Q: What does PBEsol, at 300 K with vibrations, on the crystal relaxed again in that give for cubic Laves phase LaAl2 [Fd-3m]?
A: The unit cell volume is 530.2 Å³, the number of formula units Z is 8 and the volume per atom is 22.09 Å³.

Task: estimate the DFT-r2SCAN result for rhombohedral Zr3TiSn4O12 [R-3].
Answer: unit cell volume (hexagonal axes) 2119 Å³, number of formula units Z 6 and volume per atom 17.66 Å³

Task: estimate the DFT (LDA) result for hexagonal WReS2Se2 [P-6m2].
Answer: unit cell volume (6 atoms) 109.9 Å³ and volume per atom 18.31 Å³

Q: What does DFT-PBEsol give for ordered Hf0.5Zr0.5O2 [I4_1/a]?
A: The unit cell volume (24 atoms) is 263.8 Å³.

Task: estimate the SevenNet-0 (machine-learned potential) result for Fe3Ir3Co8 [Cmmm].
Answer: unit cell volume 322.8 Å³, number of atoms in the cell 28 and volume per atom 11.53 Å³

Task: estimate the DFT (LDA) result for L12 ScAl3.
Answer: unit cell volume 65.01 Å³, number of atoms in the cell 4 and volume per atom 16.25 Å³

Q: What does DFT-PBEsol give for orthorhombic CdZnO2 [C222]?
A: The unit cell volume is 329.6 Å³ and the number of formula units Z is 6.

Q: What does DFT-r2SCAN give for Rb3LaBr6 [C2/m]?
A: The unit cell volume is 862.5 Å³ and the number of atoms in the cell is 20.

Task: estimate the DFT-PBEsol result for Cs4Li3AgTi2Te8 [C2].
Answer: unit cell volume (36 atoms) 1257 Å³

Q: What does r2SCAN+rVV10 give for tetragonal MnAlSi [I4mm]?
A: The unit cell volume is 70.92 Å³ and the number of formula units Z is 2.

Task: estimate the r2SCAN+U result for monoclinic K2CrPu3O12 [Cm].
Answer: unit cell volume 617.0 Å³ and number of atoms in the cell 36

Task: estimate the r2SCAN+rVV10 result for monoclinic TbBiBr6 [C2].
Answer: unit cell volume 559.0 Å³, number of formula units Z 2 and volume per atom 34.94 Å³